Q: What does r2SCAN+rVV10 with HSE06 band edges give for Se on Te's site in Ag2In2TeSe3 (C2) (in the growth that favours it most)?
A: The formation energy with Fermi level at valence band top (charge 0) is -0.01 eV.

Q: What does PET-OMat-S (machine-learned potential) give for NiCo4 (Immm, no. 71) (remark: without LO-TO splitting)?
A: The highest zone-center phonon frequency is 243 cm⁻¹.

Task: estimate the r²SCAN result for the Mössbauer hyperfine parameters of 99Ru in InRuLa3 (P63/mmc, no. 194).
Answer: isomer shift against Ru metal (Ru) 0.24 mm/s, quadrupole coupling (Ru) -1.27 mm/s, field gradient Vzz (Ru) -16.4 ×10²¹ V/m² and field gradient's asymmetry (Ru) 0.00

Task: estimate the r²SCAN result for ZrIrAl (Pnma).
Answer: unscreened plasma energy of free electrons 3.55 eV, least unscreened plasma energy over polarisations 2.88 eV, lowest plasmon 18.51 eV, sunlight absorbed by an opaque piece 43 %, daylight through a 10 nm film 24 % and width of hyperbolic range 0.00 eV

Q: What does r2SCAN+rVV10 give for ThRb2I2Cl4 (I4/mmm, no. 139)?
A: The field gradient Vzz (Cl) is 0.45 ×10²¹ V/m², the field gradient's asymmetry (Cl) is 0.99, the quadrupole coupling size (Cl) is 0.893 MHz and the highest NQR line (Cl) is 0.515 MHz.

Task: estimate the r²SCAN result for LuBaHO2 (P212121, no. 19).
Answer: net magnetic moment 0.00 μB per atom

Task: estimate the r²SCAN result for SrRh4Sb12 (Im-3).
Answer: colour CIELAB (L*) 79, colour CIELAB (a*) 0.00, colour CIELAB (b*) -2 and colour CIELAB (C*) 2

Q: What does r²SCAN give for Al2Mg3B10 (P6/mmm, no. 191)?
A: The computed band gap is 0.00 eV.

Q: What does r2SCAN+U give for RbIn2NpBr6 (R3)?
A: The site moments (Np) is 3.77 μB.

Task: estimate the r2SCAN + SOC result for holes in MgSb2Te4 (R-3m) (remark: The undoped crystal's own electrons and holes change the coefficient by 10 μV/K or more up to 10¹⁸ per cm³ at 600 K and up to 10¹⁹ at 900 K, and the second set's often at heavier doping and lower temperature too. Those values, of which some even have their sign reversed, hang on the gap, and on giving electrons and holes the same relaxation time. r2SCAN usually makes a gap too narrow. HSE06 gives these bands a gap of 0.48 eV).
Answer: Seebeck coefficient at 900 K (doping 1e+18 per cm³) -107 μV/K, Seebeck coefficient at 900 K (doping 1e+19 per cm³) 161 μV/K, Seebeck coefficient at 900 K (doping 1e+20 per cm³) 205 μV/K and Seebeck coefficient at 900 K (doping 1e+21 per cm³) 150 μV/K

Q: What does HSE give for CoSrO6Br (P312, no. 149) (remark: without LO-TO splitting)?
A: The highest zone-center phonon frequency is 734 cm⁻¹.

Q: What does a photodiode's simulation (drift-diffusion, with HSE06's gap and AMSET on r2SCAN's bands) give for SbSeI (Pnma)?
A: The photodiode bandwidth is 1.52 GHz, the bandwidth-efficiency product is 1.52 GHz, the saturation current density is 479.3 A/cm² and the quantum efficiency at 355 nm is 100 %.